| crystal | symmetry | theory | remark | result |
|---|---|---|---|---|
| LiSrMgSn2 | I-4m2 | DFT (r2SCAN) | - | CIE L* 76; a* value -6; b* 9; metric chroma C*ab 11 |
| monoclinic La(SeO3)F | #14 | DFT (r2SCAN) | - | electron density-of-states effective mass 10 m_e; effective DOS Nc (T = 300 K) 8.5e+20 cm⁻³; energy separation between the two lowest conduction bands 0.00 eV; valence-band hole effective mass 17 m_e; density-of-states mass md* for holes 6.5 m_e; effective density of states for holes at T = 300 K 4.2e+20 cm⁻³ |
| CoCu4 | P42/m | EAM (force field) | without LO-TO splitting | top zone-centre optical mode 287 cm⁻¹ |
| monoclinic MnH2C6O4S | #15 | r2SCAN+rVV10 | - | single-crystal elastic constant C44 11.6 GPa; single-crystal elastic constant C55 24.9 GPa; single-crystal elastic constant C66 3.2 GPa; single-crystal elastic constant C15 -9.9 GPa; single-crystal elastic constant C25 -4.9 GPa; single-crystal elastic constant C35 -12.5 GPa |